DFT results

r²SCAN+U+rVV10 run on K3AgMnCl6 (R-3c, #167) finished: Mn–Cl nearest-neighbor distance = 2.54 angstrom, Ag–Cl nearest-neighbor distance = 2.78 angstrom, K–Cl nearest-neighbor distance = 3.15 angstrom
r²SCAN+U run on BaPuO4(OH)·H2O (P-1, #2) finished: O–H nearest-neighbor distance = 0.97 angstrom, Pu–O nearest-neighbor distance = 1.86 angstrom, Ba–O nearest-neighbor distance = 2.65 angstrom